With PBE, we obtain for spinel cobalt orthogermanate a volume of the unit cell of 584.1 Å³ and a number of atoms in the cell of 56. Calculations on Hf2TiVN4 (space group R-3m) with SevenNet-l3i5 (machine-learned potential) yield a unit-cell volume (hexagonal axes, Z = 3) of 250.2 Å³ and a volume per atom of 10.43 Å³. Calculations on Hg2STe (space group P-4m2) with SCAN yield a unit-cell volume of 119.4 Å³ and a number of atoms in the cell of 4. Calculations on Rb2TlAs (space group Amm2) with WC yield a cell volume V of 310.5 Å³ and a number of formula units Z of 2. Calculations on platinum(II) sulfide (space group P6222) with r2SCAN yield a unit-cell volume (Z = 3) of 102.5 Å³. With r2SCAN, we obtain for ScPa3N6 (space group R-3) a volume of the unit cell (hexagonal axes) of 903.0 Å³, a number of formula units Z of 6 and a volume per atom of 15.05 Å³. With LDA, we obtain for magnesium iron hydride (space group Fm-3m) a unit-cell volume (Z = 4) of 247.3 Å³. With r2SCAN+U, we obtain for FeThI5Br (space group Cc) a volume of the conventional unit cell of 1363 Å³ and a number of atoms in the cell of 32. With r2SCAN, we obtain for CaNiGe3 (space group I4mm) a unit cell volume (10 atoms) of 180.5 Å³ and a volume per atom of 18.05 Å³. Calculations on MnFe2Sn3 (space group Cmmm) with r2SCAN yield a volume of the conventional unit cell of 225.5 Å³, a number of formula units Z of 2 and a volume per atom of 18.79 Å³. With HISS, we obtain for Mg8Hf3ZrPb4 (space group I4/mmm) a cell volume V of 692.6 Å³, a number of formula units Z of 2 and a volume per atom of 21.64 Å³. Calculations on Sc3Y2Al3N8 (space group Cm) with r2SCAN yield a volume of the unit cell (32 atoms) of 366.8 Å³. With r2SCAN+rVV10, we obtain for RbSrSbS4 (space group P21/m) a conventional cell volume of 416.1 Å³, a number of atoms in the cell of 14 and a volume per atom of 29.72 Å³. With r2SCAN, we obtain for Ba2ZnPN (space group P21/m) a unit-cell volume (Z = 2) of 251.1 Å³. Calculations on WMo3Se4S4 (space group P3m1) with r2SCAN+rVV10 yield a cell volume V of 231.8 Å³ and a number of formula units Z of 1. Calculations on calcium ferrite (space group Pnma) with r2SCAN+U yield a unit cell volume of 298.8 Å³ and a number of atoms in the cell of 28. With r2SCAN, we obtain for Cs2NbI6 (space group Fm-3m) a cell volume V of 1583 Å³ and a number of atoms in the cell of 36. With r2SCAN, we obtain for TiCoSi (space group P-62m) a unit cell volume of 114.5 Å³ and a number of formula units Z of 3. Calculations on TiMoZnAl (space group Pmmm) with PBEsol yield a conventional cell volume (Z = 1) of 58.80 Å³. Calculations on Ca6Pd2SbAu3 (space group Immm) with r2SCAN yield a volume of the unit cell (Z = 2) of 570.2 Å³. Calculations on K2HfRuO6 (space group Fm-3m) with TPSS (remark: doubtful) yield a volume of the conventional unit cell of 515.3 Å³, a number of atoms in the cell of 40 and a volume per atom of 12.88 Å³. With PET-OMAD-S (machine-learned potential), we obtain for gamma-TiAl (space group P4/mmm) a volume of the unit cell (Z = 1) of 31.55 Å³. Calculations on Hg2GeSiAs4 (space group P1) with PBEsol yield a unit cell volume of 399.2 Å³ and a number of formula units Z of 2. With rSCAN, we obtain for Hf2TiSi6 (space group C222) a unit cell volume (18 atoms) of 278.2 Å³.